Simulation summary

tetragonal ordered HgTe0.5Se0.25S0.25 (I-42m, No. 121) by HSE06 with spin–orbit coupling → Seebeck coefficient S (undoped, DOS scattering, 300 K) -102 μV K⁻¹, Seebeck coefficient S (undoped, DOS scattering, 600 K) -91 μV K⁻¹, Seebeck coefficient S (undoped, DOS scattering, 900 K) -79 μV K⁻¹
monoclinic YSc6InN8 (C2/m, No. 12), +1% isotropic strain within the (001) plane by PBEsol → directionally averaged hole effective mass (harmonic mean) 0.379 mₑ, total energy per atom referenced to zero strain 2.871 meV atom⁻¹, average in-plane stress (tensile positive) 4.035 GPa
tetragonal Sr2CaZn (P4/mmm, No. 123) by r2SCAN → mean Sr Bader volume 26.9 Å^3, mean Ca Bader volume 57.0 Å^3, mean Zn Bader volume 44.9 Å^3
Zr2Tc (Cmcm) by r2SCAN → wavelength of the dip in R(λ) 610 nm, reflectance at the dip minimum 52 %
orthorhombic Ca2Ge, As-for-Ge substitution, at the allowed chemical potentials that minimize its formation energy by r²SCAN with HSE06 band edges → formation energy in the +1 charge state with the Fermi level at the valence band maximum -0.31 eV, formation energy in the 0 charge state with the Fermi level at the valence band maximum 0.42 eV
orthorhombic SrMg2Pt (Cmcm, No. 63) by r2SCAN → C44 20.7 GPa, C55 27.3 GPa, C66 27.6 GPa
interfacial phosphorus impurity on germanium lattice sites, Y3Ge5(0001) on Ge(111), 1.2 × 10¹⁴ atoms per square centimeter by r2SCAN (remark: an idealized interface; this method failed its lab check) → energy with respect to the main interfacial site when replacing Ge in the germanium interior 0.58 eV, relative energy ΔE (Ge site, Ge atomic layer 6, main interface site = 0) 0.52 eV, energy at the substitutional site in the third Ge atomic layer relative to the main interface site 0.45 eV, ΔE (substituting for Ge in Ge atomic layer 2, relative to the main interface site) 0.36 eV, site energy w.r.t. the main interface site (substitutional, 1st Ge atomic layer) 0.00 eV, energy for Ge-site substitution in the Y3Ge5 interior with respect to the main interfacial site -0.48 eV
tetragonal LaSe2 (P4bm, No. 100) by r²SCAN+rVV10 → energy separation ΔE to the next valence band 0.00 eV
NiV3O8 (C2) by r²SCAN+U → calculated band gap 0.92 eV
tetragonal AgCd2AlTe4 (I-42m, No. 121), electrons in the conduction band by HSE06 with spin–orbit coupling → thermoelectric power at 300 K and a carrier density of 1e+18 cm⁻³ -229 μV K⁻¹, thermoelectric power at 300 K and a carrier density of 1e+19 cm⁻³ -80 μV K⁻¹, thermoelectric power at 300 K and a carrier density of 1e+20 cm⁻³ -22 μV K⁻¹
monoclinic LiNb3O8 (C2/c, No. 15) by PBEsol → minimum optical phonon frequency ω_min at the Γ point (imaginary modes negative) 69.22 1/cm, average electronic part of the relative permittivity 5.725, long-wavelength index of refraction (isotropic average) 2.393
orthorhombic Mo4N3 (Imm2, No. 44) by r²SCAN+D3(BJ) → DOS near EF (about ±0.4 eV) 0.426 states/eV per atom
Ti4CAs2 (Pbam) by r2SCAN → number of electrons in occupied 4p states per As atom 3.9, arsenic 4p band centre (filled states only, Fermi level at zero) -3.79 eV
wurtz-stannite Li2CdSnS4 by strained cells' levels (r²SCAN, without spin-orbit coupling) → deformation potential E_def of the valence band 1.7 eV
monoclinic AgNCO (P21/m, No. 11) by HISS → effective mass of electrons 1.64 mₑ
orthorhombic CaMgGe (Pnma, No. 62), temp. 300 K by r2SCAN → cubic anharmonic force as a percentage of the harmonic force at classical thermal displacements 18, 100 × τ_4ph⁻¹/τ_total⁻¹ for heat-carrying modes 6, wave-like tunneling share of κL in percent 4